cubic Hf₃In in Pm3̄m was studied in r²SCAN, where its elastic shear modulus equals 67.1 GPa, its elastic modulus (E) equals 167 GPa, its negative ratio of transverse to axial strain equals 0.25, its calculated density equals 12.6 g/cc, its K equals 110 GPa and its elastic anisotropy index Aᵁ equals 0.55.